Crystal, Space group, Theory, Result
cubic Y2MnS4, #227, r²SCAN, valence-band separation E_v1 − E_v2 within the VBM spin channel 0.00 eV
Gd2(CN2)NI, Cmmm, r²SCAN, valence-band separation E_v1 − E_v2 within the VBM spin channel 0.43 eV
monoclinic Ba3Fe2O8, #12, r²SCAN+U, valence-band separation E_v1 − E_v2 within the VBM spin channel 0.99 eV
Mg2TaVO6, R3, r²SCAN+U, valence-band separation E_v1 − E_v2 within the VBM spin channel 0.05 eV
orthorhombic NaGdTiO4, #57, r²SCAN, valence-band separation E_v1 − E_v2 within the VBM spin channel 0.00 eV
triclinic BaLaZnRuO6, #1, r²SCAN, valence-band separation E_v1 − E_v2 within the VBM spin channel 0.01 eV
trigonal Rb3Zn2PdF9, #164, r²SCAN, valence-band separation E_v1 − E_v2 within the VBM spin channel 0.14 eV
Ag2CoTi2S6, C2/m, r²SCAN, valence-band separation E_v1 − E_v2 within the VBM spin channel 0.26 eV
monoclinic MnS3O9, #9, r²SCAN+U, valence-band separation E_v1 − E_v2 within the VBM spin channel 0.80 eV
LaAgMgFeO6, Pc, r²SCAN+U, valence-band separation E_v1 − E_v2 within the VBM spin channel 0.00 eV
trigonal RbTlMn2Br8, #147, r²SCAN+U+rVV10, valence-band separation E_v1 − E_v2 within the VBM spin channel 0.01 eV
triclinic MnInCr2O6, #1, r²SCAN+U, valence-band separation E_v1 − E_v2 within the VBM spin channel 0.44 eV
tetragonal Cs2KMn2Br7, #139, r²SCAN+U+rVV10, valence-band separation E_v1 − E_v2 within the VBM spin channel 0.00 eV
monoclinic Na3CoPd3O8, #12, r²SCAN+U, valence-band separation E_v1 − E_v2 within the VBM spin channel 0.15 eV
monoclinic Ac2Mn2S5, #12, r²SCAN, valence-band separation E_v1 − E_v2 within the VBM spin channel 0.06 eV
monoclinic KMnCmWO6, #4, r²SCAN+U, valence-band separation E_v1 − E_v2 within the VBM spin channel 0.00 eV
orthorhombic FrMnGaF6, #74, r²SCAN+U, valence-band separation E_v1 − E_v2 within the VBM spin channel 0.36 eV
hexagonal CePuH2Cl4, #187, r²SCAN+rVV10, valence-band separation E_v1 − E_v2 within the VBM spin channel 0.32 eV
monoclinic Ag2CrTi2S6, #12, r²SCAN, valence-band separation E_v1 − E_v2 within the VBM spin channel 0.54 eV
triclinic Co(CH4N2S)2(SCN)2, #2, r²SCAN+rVV10, valence-band separation E_v1 − E_v2 within the VBM spin channel 0.03 eV
LiCeSn2Br8, P2/m, r²SCAN+U, valence-band separation E_v1 − E_v2 within the VBM spin channel 0.10 eV; absolute energy difference between the majority- and minority-spin VBMs 0.08 eV
Ba6Ca2Ru3TaO18, Cm, r²SCAN, valence-band separation E_v1 − E_v2 within the VBM spin channel 0.06 eV
monoclinic Cu8Fe2O5(PO4)4, #5, r²SCAN+U, valence-band separation E_v1 − E_v2 within the VBM spin channel 0.00 eV
cubic SrCaMnWO6, #216, r²SCAN+U, valence-band separation E_v1 − E_v2 within the VBM spin channel 0.01 eV
tetragonal CoPtSbO6, #102, r²SCAN+U, valence-band separation E_v1 − E_v2 within the VBM spin channel 0.00 eV
tetragonal LaNpO2I2, #99, r²SCAN+rVV10, valence-band separation E_v1 − E_v2 within the VBM spin channel 0.01 eV
orthorhombic MnInF5, #71, r²SCAN+U, valence-band separation E_v1 − E_v2 within the VBM spin channel 1.18 eV
(NH4)2Cu(PO3F)2·2H2O, C2/m, r²SCAN+rVV10, valence-band separation E_v1 − E_v2 within the VBM spin channel 0.66 eV
tetragonal NpI4Cl, #87, r²SCAN+rVV10, valence-band separation E_v1 − E_v2 within the VBM spin channel 0.15 eV
Mn4Ta2O9, Cc, r²SCAN+U, valence-band separation E_v1 − E_v2 within the VBM spin channel 0.06 eV
monoclinic Na2Pb3US6, #12, r²SCAN+rVV10, valence-band separation E_v1 − E_v2 within the VBM spin channel 0.00 eV
TiWO4, Cmmm, r²SCAN+U, valence-band separation E_v1 − E_v2 within the VBM spin channel 0.00 eV